Compound & Space group & Method & Result \\
\hline
LiBiZnF6 & P-31c & r2SCAN shifted to the HSE06 gap+SOC & refractive index at 589 nm (across c) 1.68; refractive index at 589 nm (along c) 1.69 \\
K3Li2IO6 & C2/m & r2SCAN shifted to the HSE06 gap & refractive index at 589 nm (nearly perpendicular to the bc plane) 1.64; refractive index at 589 nm (at 3° from c) 1.66; refractive index at 589 nm (along b) 1.66 \\